Simulation summary

Rh5Ir5Mn2 (space group Pmmm, orthorhombic), 1 + 1 superlattice | GGA-PBEsol | mean Ir–neighbor distance (12 nearest neighbors) 2.673 angstrom